First-principles data

Task: estimate the DFT-r2SCAN result for Cu2TiO4 [P2_1/c, no. 14].
Answer: conventional cell volume (28 atoms) 316.4 Å³

Task: estimate the DFT-PBEsol result for In7P6As [R3m].
Answer: volume of the conventional unit cell (hexagonal axes) 1082 Å³ and number of formula units Z 3

Q: What does PBE+U give for Ca2V3O8 [C2/m, no. 12]?
A: The volume of the unit cell is 325.5 Å³ and the number of atoms in the cell is 26.

Task: estimate the DFT-r2SCAN result for Mn2Fe4Al2C [P4/mmm, no. 123].
Answer: cell volume V (Z = 1) 107.3 Å³

Task: estimate the MACE-MPA-0 (machine-learned potential) result for Zn4Se3Te [Cm].
Answer: unit cell volume 403.5 Å³ and number of formula units Z 2

Task: estimate the DFT-PBEsol result for Ni6CoSi7 [P4/mmm].
Answer: volume of the conventional unit cell (14 atoms) 152.7 Å³

Task: estimate the r2SCAN0 result for FeSO4 [Pnma, no. 62].
Answer: unit-cell volume (24 atoms) 281.3 Å³ and volume per atom 11.72 Å³

Q: What does PET-OMat-S (machine-learned potential) give for Sn7C [Pmm2, no. 25]?
A: The unit cell volume is 244.9 Å³, the number of formula units Z is 1 and the volume per atom is 30.61 Å³.

Task: estimate the DFT-r2SCAN result for NaHf3N4 [R-3m, no. 166].
Answer: cell volume V (hexagonal axes, Z = 3) 295.7 Å³ and volume per atom 12.32 Å³

Task: estimate the MS2 result for PbSnSTe [Pmm2].
Answer: cell volume 229.6 Å³, number of formula units Z 2 and volume per atom 28.71 Å³

Q: What does MS-PBEl give for Ti2VRuN4 [P-6m2, no. 187]?
A: The unit cell volume is 76.25 Å³, the number of atoms in the cell is 8 and the volume per atom is 9.531 Å³.

Q: What does PET-OMAD-S (machine-learned potential) give for Sn4SiGeN8 [Pm, no. 6]?
A: The volume of the unit cell (14 atoms) is 206.7 Å³ and the volume per atom is 14.76 Å³.

Q: What does DFT (LDA) give for ZnAs2 [P2_1/c, no. 14]?
A: The unit cell volume is 532.8 Å³ and the number of formula units Z is 8.

Task: estimate the DFT-r2SCAN result for Sn4SO7 [R3, no. 146].
Answer: volume of the unit cell (hexagonal axes, 36 atoms) 435.8 Å³

Q: What does r2SCAN+rVV10 give for Sr2CuAl7 [P-4m2, no. 115]?
A: The cell volume (10 atoms) is 211.7 Å³ and the volume per atom is 21.17 Å³.

Task: estimate the DFT-HSE06 result for Tl2HgSe2 [Pbam, no. 55].
Answer: unit cell volume 336.5 Å³ and number of atoms in the cell 10

Q: What does DFT-PBEsol give for MgZrH3 [Cmcm, no. 63]?
A: The unit cell volume is 205.5 Å³, the number of formula units Z is 4 and the volume per atom is 10.27 Å³.

Q: What does DFT-r2SCAN give for Sr2ZnSeO6 [R-3m, no. 166]?
A: The conventional cell volume (hexagonal axes, 60 atoms) is 727.8 Å³ and the volume per atom is 12.13 Å³.

Q: What does DFT-PBEsol give for Ni5GeSi [P4/mmm, no. 123]?
A: The unit cell volume is 79.79 Å³ and the number of formula units Z is 1.

Task: estimate the DFT-PBEsol result for YCO [C2/m].
Answer: unit-cell volume 166.1 Å³ and number of formula units Z 4

Task: estimate the MACE-MPA-0 (machine-learned potential) result for MgHf3C4 [Pm-3m, no. 221].
Answer: unit-cell volume 99.90 Å³ and number of formula units Z 1

Q: What does DFT-r2SCAN give for CaCdB2O5 [Pc, no. 7]?
A: The unit cell volume is 207.5 Å³ and the number of atoms in the cell is 18.

Q: What does optB86b-vdW give for NbRuMo4 [P3m1, no. 156]?
A: The unit cell volume (6 atoms) is 93.69 Å³ and the volume per atom is 15.62 Å³.

Task: estimate the r2SCAN+rVV10 result for Ba7Ag2Bi [Cmc21].
Answer: unit cell volume (Z = 4) 1866 Å³ and volume per atom 46.64 Å³